{"formula": "VNbO₅", "sg": "Cc", "xc": "DFT (r2SCAN)", "conventional cell volume (Z = 4) [Å³]": 315.0, "volume per atom [Å³]": 11.25}
{"formula": "NaAsTi₂O₆", "sg": "C2/m", "xc": "r2SCAN+D3(BJ)-ATM", "conventional cell volume [Å³]": 263.9, "number of formula units Z": 2}